Crystal; Symmetry; Case; Method; Remark; Result
Zn4BeS5; I-4m2; -; r2SCAN meta-GGA; signs depend on the cell's orientation; "Pockels coefficient r51 1.36 pm/V; Pockels coefficient r13 1.24 pm/V"
trigonal ZnMgEuAs2; P3m1, #156; -; r2SCAN meta-GGA; -; "nearest-neighbour bond length d(Zn–As) 2.60 Å; nearest-neighbour bond length d(Mg–As) 2.61 Å; nearest-neighbour bond length d(Eu–As) 3.08 Å"
hexagonal CsNpO5C; P6_3/mmc, #194; -; r2SCAN+U; -; "spin splitting between the valence band edges 1.34 eV; onset of opposite-spin states above the bottom of the conduction band 0.27 eV"
orthorhombic HgNa2F6; Pnnm, #58; -; r2SCAN meta-GGA; -; "nearest-neighbour bond length d(Hg–F) 2.08 Å; nearest-neighbour bond length d(Na–F) 2.25 Å"
tetragonal RhRuYGe2; I-4m2, #119; -; r2SCAN meta-GGA; -; "electron occupation of the 4d subshell per yttrium atom 1.9; E_F-referenced center of mass of the occupied Y 4d partial DOS -2.74 eV; electron occupation of the 4d subshell per ruthenium atom 7.5; E_F-referenced center of mass of the occupied Ru 4d partial DOS -2.44 eV; electron occupation of the 4d subshell per rhodium atom 8.4; E_F-referenced center of mass of the occupied Rh 4d partial DOS -3.03 eV"
orthorhombic CrMg3N4; Pmn2_1, #31; -; r2SCAN meta-GGA; -; bulk modulus B_0 135 GPa
Y4GePS2; P2/m; -; r2SCAN meta-GGA; -; "elastic shear modulus 58.4 GPa; Young's modulus E 142 GPa; Poisson's ratio ν 0.22; crystal density 4.75 g/cm3; bulk modulus 84.3 GPa; Ranganathan–Ostoja-Starzewski anisotropy index 0.41"
monoclinic Zn3MgSe4; Cm, #8; -; SCAN0; -; theoretical band gap 3.49 eV
α-quartz SiO2; -; (Va_Si + C_Si) complex; r2SCAN meta-GGA; "C_Si–v_Si(0) may not be converged; C_Si–v_Si can rearrange into a lower defect"; binding energy for C_Si (q = 0) + Va_Si (q = 0) ⇌ (C_Si-Va_Si) (q = 0) (positive = bound) 0.72 eV
monoclinic CuBiBaTe3; P2_1/m, #11; -; r2SCAN+rVV10; -; C46 0.7 GPa
tetragonal MnCoCa2N2(101) slab; P4_2/mnm, #136; -; r2SCAN meta-GGA; -; E_surf 1.47 J/m2
monoclinic FeMnSc2Ge2C; Cm, #8; -; r2SCAN meta-GGA; -; "elastic shear modulus 67.1 GPa; Young's modulus E 168 GPa; Poisson's ratio ν 0.25; crystal density 5.70 g/cm3; bulk modulus 110 GPa; Ranganathan–Ostoja-Starzewski anisotropy index 0.45"
rhombohedral MgPbF6; R-3, #148; at 600 kelvin; r2SCAN meta-GGA; -; "intragranular κ_lat along the a axis (grain size 100 nm) 1.9 W/m-K; lattice contribution to the thermal conductivity along b within one grain of size 100 nm 1.9 W/m-K; single-grain lattice thermal conductivity κ_l (c axis, 100 nm grain) 2.5 W/m-K"
tetragonal FeMnCaF6; P4_2nm, #102; at 300 kelvin; r2SCAN+U; -; "lattice thermal conductivity κ_L in the a direction 3.2 W/m-K; b-axis lattice thermal conductivity 3.2 W/m-K; lattice thermal conductivity along the c axis 4.2 W/m-K"
triclinic SrV3B4O12; P1, #1; -; PBEsol+U; signs depend on the cell's orientation; "piezoelectric constant d21 -0.2 pC/N; piezoelectric constant d22 1.7 pC/N; piezoelectric constant d23 -1.4 pC/N; piezoelectric constant d24 -4.1 pC/N; piezoelectric constant d25 3.9 pC/N; piezoelectric constant d26 2.9 pC/N"
cubic Cr2ZnSe4; Fd-3m, #227; -; r2SCAN+D4; -; ΔE_f -0.89 eV atom⁻¹
Au4Cu4Ge; I4/mmm; In substituting for Au, 1 in 12; r2SCAN+rVV10+SOC; doubtful: it includes the strain energy of another functional's geometry; substitutional energy -0.04 eV
monoclinic Ta2Te2Se; C2/m, #12; -; r2SCAN+rVV10; -; electronic density of states at the Fermi level N(E_F) 0.41 per eV per atom
rhombohedral GaInO3; R-3, #148; Ga_In defect; r2SCAN with HSE06 band edges; -; "trap level E_t − E_v (0/1+) 0.79 eV; trap depth E_c − E_t (0/1+) 2.62 eV"
rhombohedral AuCoSe2; R-3m, #166; holes; r2SCAN+SOC; The undoped crystal's own electrons and holes change the coefficient by 10 μV/K or more up to 10²⁰ per cm³ at 300 K, up to 10²⁰ at 600 K and up to 10²¹ at 900 K, and the second set's often at heavier doping and lower temperature too. Those values, of which some even have their sign reversed, hang on the overlap, and on giving electrons and holes the same relaxation time. r2SCAN can close a real gap. HSE06 gives these bands a gap of 0.36 eV; "maximum S²σ/τ at room temperature 3.0 ×10¹⁰ W/(m K² s); maximum S²σ/τ at 600 K 9.5 ×10¹⁰ W/(m K² s); maximum S²σ/τ at 900 K 13 ×10¹⁰ W/(m K² s)"
orthorhombic GaIn3P4; Amm2, #38; +2.25% isotropic strain within the (001) plane; r2SCAN meta-GGA; -; "hole effective mass (harmonic mean over directions) 0.178 m₀; energy difference ΔE with respect to the unstrained lattice 7.541 meV/atom; average in-plane stress (σ_xx + σ_yy)/2 (tensile > 0) 2.181 GPa"
AcCrO3; Pm-3m; -; r2SCAN meta-GGA; -; avg. spin mag. moment per Cr (own + induced) 2.93 μB
rhombohedral OsCsF6; R-3, #148; -; HSE06 hybrid DFT; -; theoretical min. direct gap 3.83 eV
orthorhombic TaTe5; Cmcm, #63; 2D slab, 1-layer; rVV10; -; cleaving energy 0.37 J/m2